First-principles data

r2SCAN meta-GGA predicts that a neutral Rh monovacancy in GdFeO3-type BiRhO$_{3}$ (Rh-rich) has a formation enthalpy of 0.6 eV.
HSE06 hybrid DFT gives a neutral Ag monovacancy in BaLa$_{3}$Ag$_{4}$ [P4/mmm] (32-atom cell, from the pure elements) (remark: doubtful: it includes the strain energy of another functional's geometry) a formation enthalpy of 1.0 eV.
r²SCAN+D3(BJ) gives neutral O in an interstitial position in In$_{3}$GaAl$_{4}$Sb$_{8}$ [Pm] (32-atom cell, from the pure elements) a formation enthalpy of -2.3 eV.
r2SCAN meta-GGA gives a neutral Zn monovacancy in melilite-type Sr$_{2}$ZnGe$_{2}$OS$_{6}$ (Zn-rich) a formation enthalpy of 4.0 eV.